First-principles data

Compound, Symmetry, Case, Functional, Result, experiment
boron arsenate (BAsO₄), No. 216, -, r²SCAN, lowest optical phonon at the zone centre (negative if imaginary) -216.7 cm⁻¹; mean electronic relative permittivity 2.366; long-wavelength refractive index (mean over directions) 1.538; birefringence (extraordinary less ordinary index) 0.000, "BAsO4 (tetragonal, I-4): refractive index = 1.68 (at 589 nm)"
LiRh₂In, No. 225, -, GGA-PBEsol, lowest optical phonon at the zone centre (negative if imaginary) 142.7 cm⁻¹, -
RbKAuAs, Ama2, -, HSEsol+SOC, lowest optical phonon at the zone centre (negative if imaginary) 46.22 cm⁻¹, -
MoRu₃Si₂, No. 123, -, SG4, lowest optical phonon at the zone centre (negative if imaginary) 91.84 cm⁻¹, -
VIrPb, No. 216, -, GGA-PBEsol, lowest optical phonon at the zone centre (negative if imaginary) 167.7 cm⁻¹; birefringence (extraordinary less ordinary index) 0.000, -
Ca₂La₂Ru, No. 123, -, vdW-DF-C09, lowest optical phonon at the zone centre (negative if imaginary) 28.45 cm⁻¹, -
ScAlO₂Cl₂, No. 25, -, rVV10, lowest optical phonon at the zone centre (negative if imaginary) 74.17 cm⁻¹, -
SrAu₂Al, No. 166, -, GGA-PBEsol, lowest optical phonon at the zone centre (negative if imaginary) 81.07 cm⁻¹; resistivity from phonons at 300 K (in the basal plane) 8.879 μΩ cm; resistivity from phonons at 300 K (along c) 50.76 μΩ cm; electron-phonon coupling constant λ 0.402; electrons' mean free path at 300 K 10.35 nm, -
Rb₂TlInO₄, No. 10, "ε_biax = +2% in the (010) plane, all other strains zero", r²SCAN, lowest optical phonon at the zone centre (negative if imaginary) 65.43 cm⁻¹; mean electronic relative permittivity 4.248; long-wavelength refractive index (mean over directions) 2.061, -
Cs2CdTe2, Ibam, -, PET-MAD-S 1.6 (machine-learned potential), lowest optical phonon at the zone centre (negative if imaginary) 39.67 cm⁻¹, -
AlB₃P₂As₂, No. 156, +2% (0001) biaxial strain, HSE06, lowest optical phonon at the zone centre (negative if imaginary) 74.77 cm⁻¹, -
In₆P₂As₃Sb, No. 25, -, GFN1-xTB (tight binding), lowest optical phonon at the zone centre (negative if imaginary) -30.67 cm⁻¹, -
MoCu₂, No. 139, -, GGA-PBEsol, lowest optical phonon at the zone centre (negative if imaginary) 156.9 cm⁻¹; resistivity from phonons at 300 K (in the basal plane) 8.419 μΩ cm; resistivity from phonons at 300 K (along c) 20.32 μΩ cm; electron-phonon coupling constant λ 0.478; electrons' mean free path at 300 K 7.089 nm, -
Si₂CSn, No. 42, +3% (010) biaxial strain, GGA-PBEsol, lowest optical phonon at the zone centre (negative if imaginary) 124.1 cm⁻¹, -
Sr₇Ca₃, No. 2, -, GGA-PBEsol, lowest optical phonon at the zone centre (negative if imaginary) 35.33 cm⁻¹, -
cobalt monoboride (CoB), No. 187, -, GGA-PBEsol, lowest optical phonon at the zone centre (negative if imaginary) 563.2 cm⁻¹, -
Ta₃Pd, No. 223, -, EAM (force field), lowest optical phonon at the zone centre (negative if imaginary) 74.79 cm⁻¹, -
Ga3BNSb3, Amm2, -, GGA-PBEsol, lowest optical phonon at the zone centre (negative if imaginary) 49.26 cm⁻¹, -
1T-tin(IV) selenide, -, "uniaxial strain ∥ [11-20]: +4.5%, transverse dimensions constant", r²SCAN+D3(BJ), lowest optical phonon at the zone centre (negative if imaginary) 118.1 cm⁻¹, -
In4Al3P6Bi, Cm, -, PET-MAD-S 1.6 (machine-learned potential), lowest optical phonon at the zone centre (negative if imaginary) 41.15 cm⁻¹, -
scandium monogermanide (ScGe), No. 63, +0.8% (001) biaxial strain, HSE06, lowest optical phonon at the zone centre (negative if imaginary) 113.0 cm⁻¹, -
TiNbMoCu, F-43m, "+1% biaxial strain in the (001) plane, other dimensions held", HSEsol, lowest optical phonon at the zone centre (negative if imaginary) 172.6 cm⁻¹, -
Ba₃SrNb₂O₉, No. 164, uniaxial strain ε = +1% along [11-20], GGA-PBEsol, lowest optical phonon at the zone centre (negative if imaginary) -108.2 cm⁻¹; mean electronic relative permittivity 4.586; long-wavelength refractive index (mean over directions) 2.141, -
Sr₃Fe₂PbO₉, No. 164, -, PET-OMat-S (machine-learned potential), lowest optical phonon at the zone centre (negative if imaginary) -100.9 cm⁻¹, -